DFT results

1. SmCoAsO (P4/nmm): r2SCAN meta-GGA spectral extent of optical hyperbolicity 0.56 eV, average interband ε₂ between 800 and 2500 nm 5.2
2. Y6C2NSe3 (C2/m, monoclinic): r2SCAN meta-GGA formation enthalpy -1.61 eV per atom
3. C15 ZrW2(100)/Td-TaIrTe4(001): r²SCAN+rVV10 work of separation 1.84 J/m^2, closest atomic contact across the interface 2.68 Å, work function of ZrW2 minus that of TaIrTe4 -0.93 eV
4. Pm-3n Nb3Pt(100) on P63/mmc Nb2GaC(0001): r²SCAN+rVV10 work of separation 5.09 J/m^2, closest atomic contact across the interface 2.74 Å, work function of Nb3Pt minus that of Nb2GaC -0.36 eV
5. K3NdSb2O6 (P-3m1): HSE06 hybrid DFT (remark: 4f levels left out) calculated direct gap Eg^dir 4.35 eV
6. C20H32CoN10O8 (P-1): HSE06 hybrid DFT calculated direct gap Eg^dir 4.61 eV
7. ilmenite AgSbO3, electrons: r²SCAN + spin-orbit coupling (remark: The undoped crystal's own electrons and holes change the coefficient by 10 μV/K or more up to 10¹⁸ per cm³ at 600 K and up to 10¹⁹ at 900 K, and the second set's often at heavier doping and lower temperature too. Those values hang on the gap, and on giving electrons and holes the same relaxation time. r2SCAN usually makes a gap too narrow. HSE06 gives these bands a gap of 1.79 eV) maximum power factor per unit relaxation time (PF/τ) at 300 K 2.1 ×10¹⁰ W/(m K² s), maximum power factor per unit relaxation time (PF/τ) at 600 K 5.8 ×10¹⁰ W/(m K² s), maximum power factor per unit relaxation time (PF/τ) at 900 K 10 ×10¹⁰ W/(m K² s)
8. MgSO3·5H2O (P1): r²SCAN+rVV10 V/N 8.6 A^3/atom
9. GaMgON (Pca2_1, orthorhombic): r2SCAN meta-GGA EFG tensor eigenvalue Vzz for N -2.99 ×10²¹ V/m², asymmetry parameter of the electric field gradient at N 0.07, N quadrupolar coupling constant CQ (absolute value) 1.48 MHz, highest-frequency N NQR line 1.13 MHz
10. Sn4InNi2Au (P-3m1, trigonal), biaxial ε∥ = +1%, (11-20) plane: r²SCAN+SOC N(E) within ~0.2 eV of EF 0.410 states/eV per atom
11. Pt10WMo (C2/m, monoclinic): PBEsol+DMFT calculated energy band gap 0.00 eV
12. GaSBr (C2/m, monoclinic): r²SCAN+D3(BJ) (remark: without LO-TO splitting) ω_max(Γ) 363 cm^-1
13. SnAg2Ca2 (P4/mbm, tetragonal): r2SCAN meta-GGA formation enthalpy -0.41 eV per atom
14. KSrAsO4·8H2O (I4_1md, tetragonal): r2SCAN meta-GGA Sr quadrupolar coupling constant CQ (absolute value) 27.1 MHz, highest-frequency Sr NQR line 4.18 MHz, EFG tensor eigenvalue Vzz for As 1.53 ×10²¹ V/m², asymmetry parameter of the electric field gradient at As 0.75, As quadrupolar coupling constant CQ (absolute value) 11.5 MHz, highest-frequency As NQR line 6.26 MHz
15. BiMg2Cs2Sb (P4mm, tetragonal): r²SCAN+rVV10 mean Bader basin volume V_Bader of Cs 41.4 Å^3, mean Bader basin volume V_Bader of Mg 8.4 Å^3, mean Bader basin volume V_Bader of Bi 60.5 Å^3, mean Bader basin volume V_Bader of Sb 59.3 Å^3
16. lead(001) on an alumina(01−12) (corundum type) substrate: r²SCAN+rVV10 equilibrium interface separation deq 2.74 Å
17. Zr5GeBi2 (Pbam, orthorhombic): r2SCAN meta-GGA DOS(EF) 0.63 per eV per atom
18. MnCdP (P4/nmm, tetragonal): HSE06 hybrid DFT lowest Γ-point phonon frequency excluding acoustic modes (imaginary reported as negative) 64.67 cm^-1
19. low-temperature covellite (CuS): r2SCAN meta-GGA (1/ρ)(dρ/dT) at 300 K 0.36 % per K, electrical resistivity at 77 K 6.1 μΩ-cm, resistivity of a 8 nm nanowire along the most favorable of the three axes at 300 K 36 μΩ-cm, electronic mean free path λ at T = 300 K weighted by contribution to the current 7.5 nm, Drude scattering time τ at 300 K 13 fs, κel at 300 K from the Wiedemann–Franz relation 23 W/(m·K)
20. Cr3NiO6 (P-1, triclinic): r²SCAN+U formation enthalpy -2.03 eV per atom
21. U2O3Br4 (C2/m): HSE06 hybrid DFT calculated Eg (monolayer) 2.89 eV
22. MgCl2 on MoSi2N4: HSE06 with r²SCAN's spin-orbit shift calculated energy gap of MoSi2N4 2.40 eV, calculated energy gap of MgCl2 7.44 eV
23. TiMo4Fe3 (R-3m): DFT (PBEsol) largest local moment 1.53 μ_B, Js 0.43 T, modulus of the electron spin polarization P(EF) 53 %, lowest energy among non-FM spin configurations, referenced to FM 13 meV per magnetic atom
24. AlCd2AgO4 (I-42m, tetragonal), lithium-for-cadmium substitution (LiCd): r²SCAN with HSE06 band edges (remark: further charges may be stable) ZPL of the conduction-band-to-defect transition (initial charge state 0) 0.50 eV, lattice relaxation energy for electron capture by the 0 charge state 0.60 eV, mean phonon energy Eph for capture of an electron by the 0 charge state 50 meV, lower bound on the Huang–Rhys factor S for electron capture in charge state 0 11.9, classical electron capture barrier ΔEb (initial charge 0) 0.00 eV
25. FeAs4F18 (P2_1/c, monoclinic): r²SCAN+U+rVV10 fully spin-polarised energy range at the top of the valence band 1.85 eV, opposite-spin CBM relative to the overall CBM 0.18 eV
26. PbCaSn2O6 (P4/mmm): evGW0@r²SCAN calculated smallest direct gap 3.678 eV
27. Sn4CdSe5(100) surface (I4/m, tetragonal), 18.6 Å thin film: r2SCAN meta-GGA VBM depth below vacuum 4.43 eV
28. ZrTiO4 (P2/c), Zr vacancy: HSE06 hybrid DFT (0/-1) level relative to the valence band maximum 1.53 eV, (0/-1) level's depth below the conduction band minimum 3.21 eV
29. PtMgSr3O6 (R-3c, rhombohedral), missing oxygen atom (VO), at the allowed chemical potentials that minimize its formation energy: r²SCAN with HSE06 band edges (remark: further charges may be stable) defect formation enthalpy with the Fermi energy at midgap 1.72 eV
30. Al2CuNi2 (P3m1, trigonal): DFT (PBEsol) (remark: without LO-TO splitting) ω_max(Γ) 388 cm^-1
31. CaGe2O5 (Pbam, orthorhombic), aluminum-for-germanium substitution (AlGe), on the 4e position, fractional coordinates 0, 0, 0.25: r²SCAN with HSE06 band edges (remark: further charges may be stable) number of singly occupied orbitals in the 0 charge state 1, number of singly occupied orbitals in the -1 charge state 0.00
32. Na3AsS3 (P2_13, cubic), germanium-for-arsenic substitution (GeAs): HSE06 hybrid DFT (+1/0) level relative to the valence band maximum 1.17 eV, (+1/0) level's depth below the conduction band minimum 2.26 eV, (0/-1) level relative to the valence band maximum 1.58 eV, (0/-1) level's depth below the conduction band minimum 1.85 eV